First-principles data

Task: estimate the SevenNet-l3i5 (machine-learned potential) result for tetragonal CuRh$_4$Sr$_2$Sb$_3$ [#115].
Answer: unit cell volume 213.9 Å³, number of formula units Z 1 and volume per atom 21.39 Å³

Q: What does rev-vdW-DF2 give for tetragonal AcSbTe [#139]?
A: The unit cell volume (Z = 4) is 402.8 Å³ and the volume per atom is 33.57 Å³.

Q: What does PBEsol give for CoMnP [P-62m]?
A: The volume of the conventional unit cell is 97.65 Å³ and the number of formula units Z is 3.

Task: estimate the LDA result for β1-AlCu$_3$.
Answer: cell volume V (16 atoms) 184.8 Å³

Task: estimate the PBEsol result for orthorhombic La$_4$Sr$_4$Sb$_3$As [#38].
Answer: volume of the unit cell 778.4 Å³, number of formula units Z 2 and volume per atom 32.43 Å³

Task: estimate the r²SCAN+U result for Ni5O8 [R-3m].
Answer: volume of the conventional unit cell (hexagonal axes) 399.8 Å³, number of atoms in the cell 39 and volume per atom 10.25 Å³

Q: What does PBE give for trigonal TaMoW$_2$N$_4$ [#156]?
A: The volume of the unit cell (Z = 1) is 83.06 Å³.

Task: estimate the PBEsol result for rhombohedral NiCo$_4$Ru$_2$ [#160].
Answer: unit cell volume (hexagonal axes, 21 atoms) 239.0 Å³

Task: estimate the r2SCAN result for triclinic Cu$_2$AuAgPt$_3$ [#1].
Answer: unit cell volume 103.9 Å³, number of formula units Z 1 and volume per atom 14.84 Å³

Q: What does PET-OMat-S (machine-learned potential) give for Au3CuIn [P21/c]?
A: The unit cell volume (20 atoms) is 353.2 Å³.

Q: What does HSE06+D3 give for triclinic N$_2$H$_8$ThW$_6$S$_{20}$Br$_{14}$ [#2]?
A: The unit cell volume is 1157 Å³ and the number of atoms in the cell is 51.

Q: What does LDA give for NiGe [Pm-3m]?
A: The volume of the unit cell is 24.27 Å³ and the number of formula units Z is 1.

Task: estimate the r²SCAN+D4 result for ullmannite-type IrSbSe [#198].
Answer: unit cell volume 239.2 Å³ and number of formula units Z 4

Task: estimate the LDA result for tetragonal AgScTe$_2$ [#115].
Answer: volume of the unit cell 115.4 Å³, number of formula units Z 1 and volume per atom 28.84 Å³

Q: What does SevenNet-l3i5 (machine-learned potential) give for monoclinic CoPt$_2$MnB$_2$ [#8]?
A: The unit-cell volume (Z = 2) is 131.7 Å³ and the volume per atom is 10.98 Å³.

Q: What does PBEsol give for rhombohedral ordered Cd$_{0.2}$Zn$_{0.8}$S [#160]?
A: The unit cell volume (hexagonal axes, 30 atoms) is 608.1 Å³ and the volume per atom is 20.27 Å³.

Task: estimate the r²SCAN+U result for paraelectric hexagonal MnYO$_3$.
Answer: volume of the unit cell (Z = 2) 125.0 Å³

Task: estimate the r2SCAN result for rhombohedral Ga$_5$N$_3$Sb$_2$ [#160].
Answer: volume of the unit cell (hexagonal axes, Z = 3) 512.1 Å³ and volume per atom 17.07 Å³

Q: What does PBEsol give for Cd4ZnSeTe4 [I-4m2]?
A: The cell volume V is 632.4 Å³ and the number of formula units Z is 2.

Task: estimate the PET-OMAD-S (machine-learned potential) result for Sc5ZrRh6 [Cmmm].
Answer: unit cell volume 392.5 Å³ and number of atoms in the cell 24

Q: What does PBEsol give for hexagonal GaTa$_4$GeC$_2$ [#187]?
A: The cell volume V (8 atoms) is 111.7 Å³.

Q: What does r²SCAN+rVV10 give for RbLi2Bi3Se3S3 [C2/m]?
A: The cell volume (48 atoms) is 1311 Å³.

Task: estimate the rigid-ion Morse (force field) result for rhombohedral FeLiO$_2$ [#166].
Answer: unit cell volume (hexagonal axes) 102.6 Å³ and number of formula units Z 3

Task: estimate the r2SCAN result for orthorhombic CuCo$_5$Ti$_6$ [#71].
Answer: volume of the conventional unit cell (Z = 2) 324.6 Å³